HSE06 gives LuOCl (R-3m) a unit cell volume (hexagonal axes, 18 atoms) of 363.2 Å³ and a volume per atom of 20.18 Å³.
vdW-DF3-opt1 gives MoCa3O6 (C2/m, no. 12) a unit cell volume of 257.6 Å³, a number of formula units Z of 2 and a volume per atom of 12.88 Å³.
r2SCAN predicts that In6AsSb5 (P3m1, no. 156) has a volume of the unit cell of 409.5 Å³ and a number of atoms in the cell of 12.
HSE06 predicts that MoSSe (Pnma) has a conventional cell volume of 205.1 Å³, a number of formula units Z of 4 and a volume per atom of 17.09 Å³.
PBEsol gives Al3In4N2P5 (R3m, no. 160) a unit cell volume (hexagonal axes, Z = 3) of 845.7 Å³.
rSCAN predicts that AlGaAsSb (R3m, no. 160) has a unit cell volume (hexagonal axes) of 313.7 Å³ and a number of formula units Z of 3.
MACE-MPA-0 (machine-learned potential) gives ordered CdS0.5Te0.5 (I4_1/amd, no. 141) a volume of the conventional unit cell (16 atoms) of 398.4 Å³.
CHGNet 0.3.0 (machine-learned potential) gives Ruddlesden-Popper ZrSr2O4 (I4/mmm, no. 139) a cell volume V (14 atoms) of 224.3 Å³.
r2SCAN predicts that LuCl3 (P63/mmc) has a unit cell volume (16 atoms) of 567.0 Å³.
LDA predicts that delta-Ni2Al3 has a unit cell volume (Z = 1) of 64.80 Å³.
PBEsol predicts that In2AuMg3 (P4/mmm, no. 123) has a unit-cell volume (Z = 1) of 124.6 Å³.
r2SCAN+U+rVV10 gives TiInCs2I6 (C2/m, no. 12) a unit-cell volume of 873.6 Å³ and a number of formula units Z of 2.
PW91 predicts that In3Lu (Pm-3m, no. 221) has a unit cell volume (4 atoms) of 98.11 Å³.
Stillinger-Weber (force field) predicts that Zn2HgCdS4 (Ama2, no. 40) has a conventional cell volume of 713.0 Å³ and a number of formula units Z of 4.
PET-OMat-S (machine-learned potential) predicts that SnCuMn2 (Ama2, no. 40) has a cell volume of 234.5 Å³, a number of formula units Z of 4 and a volume per atom of 14.66 Å³.
WC gives Ti2CoGe (F-43m) a conventional cell volume (Z = 4) of 219.8 Å³ and a volume per atom of 13.74 Å³.
PBEsol gives ZnCdMg2Te4 (Cm, no. 8) a unit cell volume of 515.1 Å³ and a number of formula units Z of 2.
PET-OMat-S (machine-learned potential) gives ZnMgLi4SiGeO8 (Pm, no. 6) a conventional cell volume of 172.9 Å³ and a number of formula units Z of 1.
r2SCAN predicts that PtLa2Ge2 (P4_12_12, no. 92) has a volume of the unit cell of 995.2 Å³, a number of formula units Z of 8 and a volume per atom of 24.88 Å³.
r2SCANh gives chalcopyrite GaAgTe2 a unit-cell volume of 489.1 Å³ and a number of atoms in the cell of 16.
r2SCAN predicts that NpCa4N4 (C2/m, no. 12) has a cell volume V (Z = 2) of 304.6 Å³.
BLYP gives CdPb4Te5 (I4/mmm, no. 139) a volume of the conventional unit cell (20 atoms) of 743.2 Å³ and a volume per atom of 37.16 Å³.
PBEsol gives BaGe2As2 (P4_2mc, no. 105) a volume of the conventional unit cell (Z = 4) of 527.5 Å³.
PBEsol gives CsLi3Ta4Se12 (Im-3) a unit cell volume (40 atoms) of 888.8 Å³ and a volume per atom of 22.22 Å³.